compound & space group & functional & result \\
\hline
K3Rb2AuO2Te & P-4m2, no. 115 & SevenNet-0 (machine-learned potential) & unit-cell volume (Z = 1) 291.7 Å³ \\
Mo3Cu & Pm-3n, no. 223 & r²SCAN & conventional cell volume 116.7 Å³; number of atoms in the cell 8 \\